{"formula": "Mo2S2SeTe", "sg": "Cm, No. 8", "case": "biaxially strained by -2% in the (100) plane", "xc": "r2SCAN+D3(BJ)", "distance from S to its farthest first-shell neighbor [Å]": 2.404, "perpendicular strain ε_⊥ along the (100) normal [%]": 1.206}